mercury indium selenide HgIn2Se3 (Pmma, no. 51)
functional: r2SCAN+rVV10
ρ: 5.94 g/cm^3
energy above the lowest-energy combination of other phases: 149 meV/atom
E_coh per atom: 2.77 eV/atom